Simulation summary

magnesium pyrovanadate in #12 by DFT (r2SCAN) -> hole conductivity effective mass (directional harmonic mean) 2.251 mₑ
Na4Se3S in #156 by mTASK -> hole conductivity effective mass (directional harmonic mean) 1.075 mₑ
Fr2CsHF2 in #12 by DFT (r2SCAN) -> hole conductivity effective mass (directional harmonic mean) 8.345 mₑ, frequency of the highest optical mode at Γ in the computed cell 679.2 1/cm, mixing energy relative to Fr3HF2 and Cs3HF2 in the P-3m1 structure 1.589 meV atom⁻¹
InAlPSb in #17 by GAM -> hole conductivity effective mass (directional harmonic mean) 0.123 mₑ, G_VRH 31.52 GPa, Young's modulus E in the Hill approximation 78.04 GPa, Poisson's ratio ν_H in the Hill approximation 0.238, empirical Vickers hardness estimate 4.760 GPa
rubidium sodium titanium oxide RbNaTiO3 in #63 by DFT-PBEsol (remark: doubtful) -> hole conductivity effective mass (directional harmonic mean) 2.229 mₑ
hexagonal strontium nickelate, +0.8% (11-20) biaxial strain by DFT-PBEsol (remark: doubtful) -> hole conductivity effective mass (directional harmonic mean) 3.275 mₑ
BaLaNO in #29 by DFT (r2SCAN) -> hole conductivity effective mass (directional harmonic mean) 1.730 mₑ
CuScSi2O6 in #155 by hybrid DFT (HSE06) (remark: doubtful) -> hole conductivity effective mass (directional harmonic mean) 3.355 mₑ
Cd6ZnTe7 in R3m by DFT-PBEsol -> hole conductivity effective mass (directional harmonic mean) 0.149 mₑ, G_VRH 14.92 GPa, Young's modulus E in the Hill approximation 40.04 GPa, elastic tensor component C11 65.06 GPa, elastic tensor component C12 31.61 GPa
sodium magnesium rhodium hydride NaMgRhH6 in #216 by DFT-PBEsol -> hole conductivity effective mass (directional harmonic mean) 0.706 mₑ, G_VRH 34.71 GPa, Young's modulus E in the Hill approximation 85.55 GPa, elastic tensor component C11 100.1 GPa, elastic tensor component C12 29.82 GPa
H5PCl2 in #44 by vdW-DF2 (remark: doubtful) -> hole conductivity effective mass (directional harmonic mean) 4.693 mₑ
potassium lithium bismuth sulfide KLi2BiS4 in #121 by DFT (r2SCAN) -> hole conductivity effective mass (directional harmonic mean) 3.170 mₑ
strontium bismuth hafnium oxide SrBi2HfO6 in #146 by DFT (r2SCAN) -> hole conductivity effective mass (directional harmonic mean) 3.071 mₑ, median optical excitation energy 6.612 eV
indium aluminum arsenide InAl5As6 in #6 by TPSS -> hole conductivity effective mass (directional harmonic mean) 0.247 mₑ
lithium calcium silver phosphide LiCa2AgP2 in #187 by SOGGA11 -> hole conductivity effective mass (directional harmonic mean) 0.143 mₑ, G_VRH 33.93 GPa, Young's modulus E in the Hill approximation 83.43 GPa, elastic tensor component C11 118.1 GPa, elastic tensor component C12 45.45 GPa
KNa2POS3 in #8 by DFT-PBEsol -> hole conductivity effective mass (directional harmonic mean) 1.192 mₑ, G_VRH 11.62 GPa, Young's modulus E in the Hill approximation 30.10 GPa, Poisson's ratio ν_H in the Hill approximation 0.295, polycrystalline longitudinal elastic wave velocity v_l 4.281 km/s
barium calcium selenide Ba4CaSe5 in #139 by rVV10 -> hole conductivity effective mass (directional harmonic mean) 0.486 mₑ
magnesium cadmium zinc selenide Mg3Cd2ZnSe6 in #115 by DFT-PBEsol -> hole conductivity effective mass (directional harmonic mean) 0.344 mₑ, G_VRH 16.41 GPa, Young's modulus E in the Hill approximation 44.48 GPa, elastic tensor component C11 79.07 GPa, elastic tensor component C12 30.22 GPa
W3Te4S2 in #1 by hybrid DFT (HSE06) -> hole conductivity effective mass (directional harmonic mean) 1.006 mₑ
rubidium lithium tin oxide Rb2Li2SnO4 in #12 by SCAN -> hole conductivity effective mass (directional harmonic mean) 2.090 mₑ
Sc2ZnGeN4 in I-4 by DFT-PBEsol (remark: doubtful) -> hole conductivity effective mass (directional harmonic mean) 3.192 mₑ
rubidium sodium phosphide Rb2NaP in #194 by rSCAN (remark: doubtful) -> hole conductivity effective mass (directional harmonic mean) 1.152 mₑ
Ba2LaO3F in #129 by r2SCAN+D3(BJ)-ATM -> hole conductivity effective mass (directional harmonic mean) 1.269 mₑ
Sr5B3O9F in #8, at the lattice parameters of Ca5B3O9F by DFT (r2SCAN) -> hole conductivity effective mass (directional harmonic mean) 3.143 mₑ
selenium monosulfide in #1, (001) biaxial strain, ε_∥ = +3%, ε_⊥ = 0 by r2SCAN+D3(BJ) (remark: doubtful: it relaxed to a cell whose proportions differ from the given one's by over 8%) -> hole conductivity effective mass (directional harmonic mean) 0.681 mₑ, strain energy 2.526 meV atom⁻¹, direction-averaged in-plane stress σ_ip (positive for tension) 0.570 GPa
strontium calcium antimonide SrCa2Sb2 in #164 by DFT-PBEsol -> hole conductivity effective mass (directional harmonic mean) 0.410 mₑ, G_VRH 17.14 GPa, Young's modulus E in the Hill approximation 43.74 GPa, elastic tensor component C11 59.87 GPa, elastic tensor component C12 27.14 GPa
Pb3CdS2Se2 in #160, -2.25% (11-20) biaxial strain by DFT (r2SCAN) -> hole conductivity effective mass (directional harmonic mean) 0.303 mₑ, strain energy 7.605 meV atom⁻¹, direction-averaged in-plane stress σ_ip (positive for tension) -2.061 GPa
lanthanum monosilicate in #15, -3% (001) biaxial strain by hybrid DFT (HSE06) (remark: doubtful) -> hole conductivity effective mass (directional harmonic mean) 2.619 mₑ
Li2TlAsS4 in #121 by DFT-PBEsol (remark: doubtful) -> hole conductivity effective mass (directional harmonic mean) 0.697 mₑ
Cu2HgSiSeS3 in #8 by hybrid DFT (HSE06) -> hole conductivity effective mass (directional harmonic mean) 0.424 mₑ, mixing energy relative to Cu2HgSiS4 and Cu2HgSiSe4 in the I-42m structure 3.897 meV atom⁻¹
cadmium zinc telluride Cd4Zn3Te7 in #160 by DFT (r2SCAN) -> hole conductivity effective mass (directional harmonic mean) 0.259 mₑ
lead cadmium sulfide PbCd3S4 in #6 by TM (remark: doubtful: it relaxed to a cell whose proportions differ from the given one's by over 8%) -> hole conductivity effective mass (directional harmonic mean) 0.994 mₑ, median optical excitation energy 4.832 eV